DFT results

| compound | space group | case | theory | remark | result |
|---|---|---|---|---|---|
| Cu1 Sb1 Se1 | P213 | - | r2SCAN | - | interband ε_2 at 0.5 eV 78; interband ε_2 at 0.75 eV 42; interband ε_2 at 1 eV 40; interband ε_2 at 1.25 eV 34; interband ε_2 at 1.5 eV 28; interband ε_2 at 2 eV 17 |
| Bi1 Gd1 O8 V2 | I-4m2 | - | r2SCAN | - | spin splitting between the valence band edges 0.01 eV; width of the fully spin-polarized energy window above the CBM 0.08 eV |
| Ca1 Mo2 O8 Sr1 (110) surface | I-4m2 | outermost layer 2 O, subsurface SrMo, from the bulk band edges | r2SCAN | - | valence band maximum below the vacuum level 7.81 eV |
| Cmc21 Ag5SbS4(010) on F-43m AlSb(111)B | - | - | r2SCAN+rVV10 | - | work of separation per unit area 1.09 J/m^2; shortest interatomic distance across the interface 2.39 angstrom; interface dipole Δ 0.55 eV |
| Y2HfO5 | Cmcm | - | r2SCAN | - | electron polaron coupling constant α 1.89; electron polaron binding energy E_p 147 meV; polaronic electron mass 0.76 m_e; hole Fröhlich coupling constant 3.74; binding energy of the hole polaron 299 meV; hole effective mass including the polaron correction 5.4 m_e |
| Pt9 Ti2 V1 | P4/mmm | - | r2SCAN | - | formation energy -0.79 eV/atom |
| O9 P2 Sr2 Ti1 | Cc | Li substitutional on Sr (Li_Sr), 4a (0, 0.38, 0.5) | r2SCAN with HSE06 band edges | further charges may be stable | photoluminescence linewidth at 300 K for recombination of a conduction-band electron with the defect in charge state 0 0.81 eV |
| O12 Os2 Y5 | C2/m | - | r2SCAN | - | density 6.79 g cm⁻³; formation energy with respect to competing phases 7 meV per atom; crystal binding energy relative to isolated atoms 6.71 eV/atom |
| Cd3 O4 Zn1 | Pmn21 | Cd self-interstitial (Cd_i) | HSE06 | further charges may be stable | (+/2+) double donor level above the valence band 1.26 eV; (+/2+) double donor level below the conduction band 0.05 eV; (0/+) donor level above the valence band 1.29 eV; (0/+) donor level below the conduction band 0.01 eV |
| B2 Fe3 O6 | Pnnm | - | r2SCAN+U | - | computed direct band gap 2.66 eV |
| Ac2 Ag2 In1 | Cmmm | - | r2SCAN | - | electric field gradient V_zz at Ac -11.0 ×10²¹ V/m²; asymmetry parameter η of the Ac EFG tensor 0.28; electric field gradient V_zz at Ag 11.5 ×10²¹ V/m²; asymmetry parameter η of the Ag EFG tensor 0.12; electric field gradient V_zz at In 11.2 ×10²¹ V/m²; asymmetry parameter η of the In EFG tensor 0.59 |
| Cd1 P1 Ru2 | Cmcm | - | LDA | - | density of states N(E) averaged over approximately E_F ± 0.2 eV 0.744 states/eV per atom |